Calculated properties

PET-OMat-S (machine-learned potential) predicts that ilmenite-type MnNiO3 (remark: not the ground state) has a cell volume V (hexagonal axes, Z = 6) of 297.1 Å³ and a volume per atom of 9.902 Å³.
DFT (PBEsol) predicts that CuAl [Pm-3m] has a cell volume V (2 atoms) of 25.95 Å³ and a volume per atom of 12.97 Å³.
DFT (r2SCAN) gives YTiNO2 [I212121] a cell volume V of 229.5 Å³ and a number of formula units Z of 4.
AM05 gives europium hexaboride [Pm-3m] a cell volume V of 70.28 Å³ and a number of formula units Z of 1.